We ran hybrid DFT (HSE06) on SrAgScSe₂S (Cmcm, No. 63) and found that its calculated least direct gap is 2.24 eV and its calculated band gap with spin-orbit coupling is 1.87 eV.

We ran hybrid DFT (HSE06) on C₁₄H₁₈O₁₂S₂Zn (P-1, No. 2) and found that its calculated least direct gap is 3.74 eV and its calculated band gap with spin-orbit coupling is 3.70 eV.